Calculated properties

With r²SCAN, we obtain for Cu7PtAu (Imm2, no. 44) a unit cell volume (18 atoms) of 228.9 Å³ and a volume per atom of 12.71 Å³.
With PBEsol, we obtain for Ca2HfZrGe2O10 (P-1, no. 2) (remark: doubtful: the cell's symmetry or starting geometry may have kept it from a lower structure) a unit cell volume of 211.9 Å³ and a number of atoms in the cell of 16.
Calculations on BaCaTiO4 (I4mm) with rigid-ion Morse (force field) yield a unit cell volume (Z = 2) of 195.4 Å³.
With MACE-MPA-0 (machine-learned potential), we obtain for Ba2LaAsO6 (C2/m, no. 12) a unit cell volume of 306.3 Å³ and a number of atoms in the cell of 20.
With SevenNet-l3i5 (machine-learned potential), we obtain for Lu3AuO6 (P-1, no. 2) a cell volume of 130.5 Å³ and a number of atoms in the cell of 10.
With LDA, we obtain for NiPtF6 (R-3, no. 148) a unit cell volume (hexagonal axes) of 264.7 Å³ and a number of formula units Z of 3.
With r²SCAN, we obtain for SnCd3STe3 (Pm, no. 6) a unit cell volume (Z = 1) of 223.0 Å³.
Calculations on Y2Ir5Zn5 (Pmmm, no. 47) with r²SCAN yield a unit cell volume (12 atoms) of 199.4 Å³ and a volume per atom of 16.62 Å³.
With PBEsol, we obtain for LiInS2 (P3m1) a unit cell volume (Z = 1) of 89.54 Å³.
With r²SCAN, we obtain for CdHfN2 (P3m1, no. 156) a unit-cell volume (4 atoms) of 54.55 Å³.
Calculations on LaYCoNiSe6 (R3, no. 146) with LDA yield a conventional cell volume (hexagonal axes, 30 atoms) of 584.1 Å³ and a volume per atom of 19.47 Å³.
Calculations on LuRbO2 (R-3m) with PBEsol yield a conventional cell volume (hexagonal axes) of 219.8 Å³ and a number of atoms in the cell of 12.
With PET-OMAD-S (machine-learned potential), we obtain for LiZrCu4 (F-43m, no. 216) a cell volume V (24 atoms) of 324.7 Å³ and a volume per atom of 13.53 Å³.
With PBE, we obtain for GaAlO3 (Cm, no. 8) a conventional cell volume (20 atoms) of 207.1 Å³.
Calculations on RuAl2Sn4 (C2, no. 5) with r²SCAN yield a unit cell volume of 1088 Å³ and a number of atoms in the cell of 42.
With HSE06, we obtain for Ta4VC2N3 (P3m1, no. 156) a unit-cell volume (10 atoms) of 105.1 Å³.
Calculations on ZrRuFeSi (F-43m) with optPBE-vdW yield a volume of the conventional unit cell (16 atoms) of 228.0 Å³ and a volume per atom of 14.25 Å³.
With GAM, we obtain for Ga4Sb4P5As3 (Pmm2, no. 25) (remark: doubtful: it relaxed to a cell whose proportions differ from the given one's by over 8%) a unit-cell volume of 401.2 Å³ and a number of formula units Z of 1.
Calculations on Sr3TaO5 (R-3, no. 148) with r²SCAN yield a cell volume (hexagonal axes) of 2642 Å³ and a number of atoms in the cell of 162.
Calculations on Ba2Mg2SeS3 (C2/m, no. 12) with r²SCAN+rVV10 yield a cell volume (16 atoms) of 431.0 Å³.
With r²SCAN, we obtain for Na2SiGeH6 (Pm, no. 6) a volume of the conventional unit cell (10 atoms) of 135.1 Å³ and a volume per atom of 13.51 Å³.
Calculations on Ni3CuSi2 (P6/mmm, no. 191) with PBEsol yield a unit cell volume of 75.60 Å³ and a number of atoms in the cell of 6.
With r²SCAN+U+rVV10, we obtain for BiV3O6 (Pna2_1, no. 33) a cell volume V (Z = 4) of 463.2 Å³ and a volume per atom of 11.58 Å³.
Calculations on In2Al2NAs3 (Cm) with HSE06 yield a conventional cell volume (Z = 2) of 345.4 Å³ and a volume per atom of 21.59 Å³.
Calculations on Ir2BeGa (Fm-3m, no. 225) with MS2 yield a unit cell volume (16 atoms) of 196.0 Å³.
Calculations on GeSe2 (I41/acd) with HSE06+D3 yield a conventional cell volume (96 atoms) of 2486 Å³ and a volume per atom of 25.90 Å³.
Calculations on ZrHf2C2N (C2) with MACE-MPA-0 (machine-learned potential) yield a unit cell volume (Z = 2) of 148.2 Å³.
With PET-OMat-S (machine-learned potential), we obtain for YCuZn5 (P4/mmm, no. 123) a cell volume (Z = 1) of 124.4 Å³ and a volume per atom of 17.77 Å³.
With SevenNet-l3i5 (machine-learned potential), we obtain for PbOsF6 (R-3) a cell volume V (hexagonal axes) of 332.4 Å³ and a number of formula units Z of 3.
With PBEsol, we obtain for ScGaBN3 (P-3m1, no. 164) a unit cell volume of 127.4 Å³ and a number of formula units Z of 2.
Calculations on Hg3MgSeTe3 (Pmm2, no. 25) with r²SCAN yield a volume of the unit cell of 268.1 Å³ and a number of atoms in the cell of 8.
Calculations on SnSi2 (P6/mmm, no. 191) with PBEsol yield a unit cell volume of 58.50 Å³ and a number of atoms in the cell of 3.